Computed values

According to DFT-PBEsol, Nb3As (Pm-3n, cubic) has a volume of the conventional unit cell (8 atoms) of 131.3 Å³ and a volume per atom of 16.41 Å³. At the DFT-PBEsol level, BiGaF6 (R-3, rhombohedral) shows a volume of the conventional unit cell (hexagonal axes, Z = 3) of 366.9 Å³. According to DFT-r2SCAN, Bi2O2S (Pnnm) has a volume of the conventional unit cell of 180.5 Å³, a number of formula units Z of 2 and a volume per atom of 18.05 Å³. At the MACE-MPA-0 (machine-learned potential) level, MgHg2Te3 (I-4m2) shows a volume of the conventional unit cell of 435.6 Å³ and a number of formula units Z of 2. At the DFT-r2SCAN level, Rb3Y4Cu6O4I13 (Pmma, orthorhombic) shows a volume of the conventional unit cell (60 atoms) of 1851 Å³. At the r²SCAN+D4 level, Hg3BrF5 (Cm, monoclinic) shows a volume of the conventional unit cell (18 atoms) of 302.8 Å³. At the DFT-PBEsol level, TiAl (Pmma, orthorhombic) shows a volume of the conventional unit cell (4 atoms) of 63.08 Å³. According to PBE+D3(BJ), WS2 (P6_3/mmc, hexagonal) has a volume of the conventional unit cell of 104.4 Å³ and a number of formula units Z of 2. At the DFT-PBEsol level, KScS2 (P-3m1, trigonal) shows a volume of the conventional unit cell of 90.40 Å³ and a number of atoms in the cell of 4. According to DFT-PBE, AgNiSn2 (P-3m1) has a volume of the conventional unit cell of 81.37 Å³, a number of formula units Z of 1 and a volume per atom of 20.34 Å³. According to DFT-r2SCAN, Li2ScAsS4 (C2/m, monoclinic) has a volume of the conventional unit cell of 285.6 Å³, a number of atoms in the cell of 16 and a volume per atom of 17.85 Å³. At the DFT-r2SCAN level, SrCaTi2F12 (R-3m, rhombohedral) shows a volume of the conventional unit cell (hexagonal axes) of 597.3 Å³ and a number of atoms in the cell of 48.